Computed values

Sr16Co7InNb8O48 (Fm-3m, No. 225) was studied in r2SCAN+U, where its net moment equals 0.00 μB/formula unit. In2VAsSe6 (P2_1/m, No. 11) was studied in r2SCAN+rVV10 (remark: the magnetic order is undecided), where its net magnetic moment equals 1.78 μB per formula unit. Ta2Zn2N (P-3m1, No. 164) was studied in r2SCAN, where its total spin moment per formula unit equals 0.00 μB. Within r2SCAN+rVV10, Be4O(SO4)3 (F-43c, No. 219) is found to have a magnetic moment of 0.00 μB per formula unit. Cs3ScNp2Te6 (C2/m, No. 12) was studied in r2SCAN+rVV10, where its net moment equals 8.00 μB/formula unit. Cr2W2O9 (Pmmn) was studied in r2SCAN, where its net magnetic moment equals 0.00 μB/formula unit. Within r2SCAN+rVV10, In2Ti2O7 (C2/m, No. 12) is found to have a magnetic moment of 0.00 μB per formula unit. Within r2SCAN+U, AgVO(AsO4) (C2/c, No. 15) is found to have a total magnetic moment per formula unit of 0.00 μB. Within r2SCAN, NaCaCuSi (Pmmn, No. 59) is found to have a magnetic moment of 0.00 μB per formula unit. Within PBE, Ba3I5Cl (C2/m, No. 12) is found to have a total spin moment of 0.00 μB per formula unit. Within r2SCAN+rVV10, MgCoCuZn2As3 (R-3m, No. 166) (remark: the magnetic order is undecided) is found to have a total magnetic moment of 0.00 μB per formula unit. Within PBEsol, CaTaFe4 (F-43m) (remark: another spin order may be lower) is found to have a total magnetic moment of 5.83 μB per formula unit. tetragonal molybdenum(IV) oxide was studied in PBEsol+SOC, where its net magnetic moment equals 1.82 μB/formula unit. NpP (Fm-3m) was studied in r2SCAN, where its total magnetic moment equals 3.9 μB per formula unit. K2CuMnF6 (P4mm, No. 99) was studied in r2SCAN, where its magnetic moment equals 0.00 μB/formula unit. Within r2SCAN+rVV10, Cs2NaSbCl6 double perovskite (Fm-3m, No. 225) is found to have a net moment of 0.00 μB/formula unit.